Simulation summary

We ran r2SCAN with HSE06 band edges on N_Se in MgZnSeS in R3m (in the growth limit that most favours this defect) (remark: further charges may be stable) and found that its formation energy at the VBM for charge state +1 is 3.99 eV, its formation energy at the VBM for charge state 0 is 3.02 eV and its formation energy at the VBM for charge state -1 is 3.42 eV.
We ran r2SCAN with HSE06 band edges on N_O in SrMgB2O5 in P21/c (site 4e, (x, y, z) = (0.28, 0.08, 0.55), μ limit with the lowest defect E_form) and found that its formation energy at the VBM for charge state +1 is 1.78 eV, its formation energy at the VBM for charge state 0 is 2.54 eV and its formation energy at the VBM for charge state -1 is 5.05 eV.